{"formula": "two-layer MgCl2", "xc": "r2SCAN+rVV10", "work of separation [J/m²]": 0.170, "shear stiffness [GPa/nm]": 9.55, "gap between the layers' outermost nuclei [Å]": 3.12}
{"formula": "Hg6Si2O7", "sg": "C2/m, No. 12", "xc": "DFT (r2SCAN)", "distance to the next valence band [eV]": 0.35}
{"formula": "zinc-blende gallium mononitride", "xc": "DFT (r2SCAN)", "highest polar longitudinal frequency [cm-1]": 734, "experiment": "zone-centre LO phonon 739 cm⁻¹ (zincblende)"}
{"formula": "SnTeSe4", "sg": "C2/m, No. 12", "xc": "HSE06 with spin–orbit coupling", "undoped conductivity over relaxation time (third, 300 K) [×10¹⁸ per Ω m s]": 0.00016, "undoped conductivity over relaxation time (third, 600 K) [×10¹⁸ per Ω m s]": 0.046, "undoped conductivity over relaxation time (third, 900 K) [×10¹⁸ per Ω m s]": 0.39}
{"formula": "CsTbSiS4", "sg": "P2_12_12_1, No. 19", "xc": "hybrid DFT (HSE06)", "remark": "4f levels left out", "theoretical least direct gap [eV]": 3.92}
{"formula": "NaLiPaCl6", "sg": "P-31c", "xc": "r2SCAN+rVV10", "volume [Å³/atom]": 26}
{"formula": "In2Se2S", "sg": "I4_1md, No. 109", "case": "Se(i) center", "xc": "hybrid DFT (HSE06)", "transition level above valence band (+2/0) [eV]": 0.26, "transition level below conduction band (+2/0) [eV]": 2.09, "transition level above valence band (0/-2) [eV]": 2.00, "transition level below conduction band (0/-2) [eV]": 0.35}
{"formula": "Ti2Nb2WRu3", "sg": "P4mm, No. 99", "xc": "r2SCAN+SOC", "volume [Å³/atom]": 15}
{"formula": "Ga7Sn", "sg": "Fm-3m, No. 225", "xc": "DFT (r2SCAN)", "mean Bader charge (Ga) [e]": 0.00, "mean Bader charge (Sn) [e]": 0.03}
{"formula": "P6322 Ni3N(11-21) on Fm-3m TaN(100)", "xc": "r2SCAN+rVV10", "work of separation [J/m²]": 3.15, "shortest distance across [Å]": 1.97, "contact potential [eV]": 2.08}
{"formula": "BiSbS", "sg": "P3m1, No. 156", "xc": "DFT (r2SCAN)", "density [g/cm³]": 6.73, "energy above competing phases [meV/atom]": 27, "cohesive energy [eV/atom]": 2.81, "states at Fermi level [per eV per atom]": 0.05}
{"formula": "HfSn(PO4)2", "sg": "C2/m, No. 12", "case": "mobile holes (h⁺)", "xc": "HSE06 with spin–orbit coupling", "Seebeck coefficient at 600 K (doping 1e+18 per cm³) [μV/K]": 722, "Seebeck coefficient at 600 K (doping 1e+19 per cm³) [μV/K]": 524, "Seebeck coefficient at 600 K (doping 1e+20 per cm³) [μV/K]": 328, "Seebeck coefficient at 600 K (doping 1e+21 per cm³) [μV/K]": 144}